| Crystal | Space group | Functional | Result |
|---|---|---|---|
| YPd6Sn | P4/mmm | r2SCAN meta-GGA | Y-site V_zz 0.73 ×10²¹ V/m²; asymmetry parameter η of the Y EFG tensor 0.00; Sn-site V_zz -2.16 ×10²¹ V/m²; asymmetry parameter η of the Sn EFG tensor 0.00 |
| Ca1 Ir1 Sn1 | P4/nmm | r2SCAN meta-GGA | Ca-site V_zz -0.70 ×10²¹ V/m²; asymmetry parameter η of the Ca EFG tensor 0.00; magnitude of the Ca quadrupole coupling constant 0.693 MHz; max. NQR freq. (Ca) 0.149 MHz; Sn-site V_zz -3.98 ×10²¹ V/m²; asymmetry parameter η of the Sn EFG tensor 0.00 |